First-principles data

Q: What does r²SCAN+rVV10 give for orthorhombic RbCeAgSe₃ (Cmcm, orthorhombic)?
A: The energy above hull is 0.0 meV/atom, the cohesive energy is 4.18 eV/atom and the density is 5.52 g/cm³.

Task: estimate the r²SCAN result for monoclinic Bi₂Si₂O₇ (C2/m, monoclinic).
Answer: energy above hull 53 meV/atom, cohesive energy 5.31 eV/atom, density 6.38 g/cm³ and formation energy with spin-orbit coupling -2.143 eV/atom

Task: estimate the r²SCAN+U result for monoclinic Rb₂InNp₃O₁₂ (C2/m, monoclinic).
Answer: energy above hull 51 meV/atom and density 6.04 g/cm³

Task: estimate the r²SCAN+rVV10 result for monoclinic HgIn₄Br₄ (C2/m, monoclinic).
Answer: energy above hull 84 meV/atom, cohesive energy 2.49 eV/atom, density 5.37 g/cm³ and formation energy with spin-orbit coupling -0.562 eV/atom

Task: estimate the r²SCAN+U result for triclinic Tl₂BaWF₈ (P1̄, triclinic).
Answer: energy above hull 50 meV/atom and density 6.45 g/cm³

Q: What does r²SCAN+rVV10 give for antiperovskite potassium auride oxide?
A: The energy above hull is 31 meV/atom, the cohesive energy is 2.69 eV/atom, the density is 3.95 g/cm³ and the formation energy with spin-orbit coupling is -0.779 eV/atom.

Q: What does r²SCAN+rVV10 give for cubic Cs₂ReI₆ (Fm3̄m, cubic)?
A: The energy above hull is 0.0 meV/atom, the cohesive energy is 2.93 eV/atom, the density is 5.44 g/cm³ and the formation energy with spin-orbit coupling is -0.878 eV/atom.

In experiments on RbBiF4 (Fm-3m), the density is 6.3 g/cm³.
Task: estimate the r²SCAN result for orthorhombic RbBiF₄ (Pmmn, orthorhombic).
Answer: energy above hull 19 meV/atom, cohesive energy 3.85 eV/atom, density 5.64 g/cm³ and formation energy with spin-orbit coupling -2.658 eV/atom

Q: What does r²SCAN+rVV10 give for monoclinic AgTeS₂O₈ (C2/m, monoclinic)?
A: The energy above hull is 104 meV/atom, the cohesive energy is 3.96 eV/atom, the density is 4.29 g/cm³ and the formation energy with spin-orbit coupling is -1.072 eV/atom.

Task: estimate the r²SCAN+rVV10 result for Sr2CdBiAs (Cmc21).
Answer: energy above hull 12 meV/atom, cohesive energy 3.17 eV/atom, density 6.09 g/cm³ and formation energy with spin-orbit coupling -0.998 eV/atom

Q: What does r²SCAN+U+rVV10 give for α-VTeO₄?
A: The energy above hull is 15 meV/atom, the density is 5.19 g/cm³ and the formation energy with spin-orbit coupling is -1.813 eV/atom.

Task: estimate the r²SCAN+rVV10 result for Mo2Te3S (P3m1).
Answer: energy above hull 52 meV/atom, cohesive energy 4.19 eV/atom, density 7.15 g/cm³ and formation energy with spin-orbit coupling -0.418 eV/atom

Q: What does r²SCAN+rVV10 give for tetragonal HgCdSe₂ (I4̄2d, tetragonal)?
A: The energy above hull is 17 meV/atom, the cohesive energy is 2.34 eV/atom, the density is 6.82 g/cm³ and the formation energy with spin-orbit coupling is -0.478 eV/atom.

Task: estimate the r²SCAN result for cubic Ba₂SmOsO₆ (Fm3̄m, cubic) (remark: 4f levels left out).
Answer: energy above hull 0.0 meV/atom, density 7.77 g/cm³, net moment without 4f moments 0.00 μB per formula unit and formation energy with spin-orbit coupling -2.710 eV/atom

Q: What does r²SCAN+U give for monoclinic MgZn₂Ti₃O₈ (C2/m, monoclinic)?
A: The energy above hull is 32 meV/atom and the density is 4.66 g/cm³.

Task: estimate the r²SCAN+rVV10 result for SrCuScTe3 (P21/m).
Answer: energy above hull 0.0 meV/atom, cohesive energy 4.27 eV/atom, density 5.62 g/cm³ and formation energy with spin-orbit coupling -1.295 eV/atom

Task: estimate the r²SCAN+rVV10 result for orthorhombic KLiY₂Se₄ (Cmcm, orthorhombic).
Answer: energy above hull 26 meV/atom, cohesive energy 4.74 eV/atom and density 4.34 g/cm³

Q: What does r²SCAN+rVV10 give for monoclinic Ag₃BrCl₄ (Cc, monoclinic)?
A: The energy above hull is 31 meV/atom, the cohesive energy is 2.58 eV/atom and the density is 4.65 g/cm³.

Task: estimate the r²SCAN+rVV10 result for CdI3 (C2).
Answer: energy above hull 34 meV/atom, cohesive energy 1.92 eV/atom, density 4.99 g/cm³ and formation energy with spin-orbit coupling -0.488 eV/atom

Q: What does r²SCAN give for CsAc(CO3)2 (C2/c)?
A: The energy above hull is 0.0 meV/atom, the cohesive energy is 5.97 eV/atom, the density is 4.76 g/cm³ and the formation energy with spin-orbit coupling is -2.321 eV/atom.

Task: estimate the r²SCAN+rVV10 result for monoclinic ZnAl₂Te₂Se₂ (C2, monoclinic).
Answer: energy above hull 21 meV/atom, cohesive energy 3.54 eV/atom, density 4.65 g/cm³ and formation energy with spin-orbit coupling -0.737 eV/atom

Experiment gives VO2 (P21/c) a density of 4.65 g/cm³ (specific gravity).
Task: estimate the r²SCAN+U result for orthorhombic vanadium dioxide (VO₂) (Pnma, orthorhombic).
Answer: energy above hull 29 meV/atom and density 3.02 g/cm³

Q: What does r²SCAN+rVV10 give for monoclinic AgAlTeSe (Cc, monoclinic)?
A: The energy above hull is 25 meV/atom, the cohesive energy is 3.57 eV/atom, the density is 5.22 g/cm³ and the formation energy with spin-orbit coupling is -0.537 eV/atom.

Task: estimate the r²SCAN result for Bi3Al5S12 (Ia-3d).
Answer: energy above hull 24 meV/atom, cohesive energy 3.93 eV/atom, density 4.47 g/cm³ and formation energy with spin-orbit coupling -0.857 eV/atom